PbGeO₄ (No. 88) / r2SCAN (remark: with spin-orbit coupling) / energy above competing phases: 81 meV/atom
Cd₂AsSe₄F (No. 1) / r²SCAN+rVV10 / energy above competing phases: 49 meV/atom / cohesive energy: 2.92 eV/atom
Cs₆KPt (No. 15) / r2SCAN (remark: with spin-orbit coupling) / energy above competing phases: 46 meV/atom
Ta7V7WPoO40 (Cm) / r²SCANh / energy above competing phases: 26 meV/atom
Fe21Ga7O40 (P1) / r²SCAN+U / energy above competing phases: 29 meV/atom
Ti2Ni4P3 (Pnma) / r²SCAN+rVV10 / energy above competing phases: 18 meV/atom / cohesive energy: 5.39 eV/atom / states at Fermi level: 0.59 per eV per atom
BiInWSe₅ (No. 2) / r²SCAN+rVV10 / energy above competing phases: 39 meV/atom / cohesive energy: 3.93 eV/atom / states at Fermi level: 0.03 per eV per atom